Simulation summary

r2SCAN run on rhombohedral IrSi64 (R-3m), element: Ir finished: largest site-to-site difference in iridium-193 isomer shift = 0.00 mm/s